DFT results

With PBEsol, we obtain for monoclinic BeHgTe3Zn (Cc, No. 9) a m_e* of 0.10 mₑ.
Calculations on Na2ZnRhF7 (Imma) with r2SCAN yield a m_e* of 2.80 mₑ.